Computed values

orthorhombic RbAuTe (space group Cmcm) was studied in HSEsol, where its cell volume equals 453.5 Å³ and its number of formula units Z equals 4.
Within r2SCAN, orthorhombic TaZn (space group Imma) is found to have a cell volume (40 atoms) of 621.2 Å³ and a volume per atom of 15.53 Å³.